Simulation summary

r2SCAN predicts that Ba2NiPd3Sn4 intermetallic (space group P-4m2) has a unit cell volume of 240.5 Å³ and a number of atoms in the cell of 10.

LDA predicts that Se2SnTe2Zn2 (space group P2) has a unit cell volume of 187.4 Å³ and a number of atoms in the cell of 7.

r²SCAN+rVV10 gives LiSnBi3 intermetallic (space group R-3m) a unit cell volume (hexagonal axes, Z = 6) of 919.2 Å³ and a volume per atom of 30.64 Å³.

HSE06 gives Br6Li2NaP (space group R-3) a unit cell volume (hexagonal axes, Z = 3) of 802.0 Å³.

r2SCAN predicts that LiNO3 (space group R-3c) has a unit cell volume (hexagonal axes) of 283.5 Å³ and a number of formula units Z of 6.

rVV10 predicts that Ga2IN (space group P-6m2) has a unit cell volume of 181.7 Å³ and a number of formula units Z of 2.

HISS gives the calcium beryllium germanide Ca3BeGe6 (space group Pm) a unit cell volume of 225.0 Å³ and a number of atoms in the cell of 10.

PBEsol predicts that NiHg (space group Pm-3m) has a unit cell volume of 29.48 Å³, a number of formula units Z of 1 and a volume per atom of 14.74 Å³.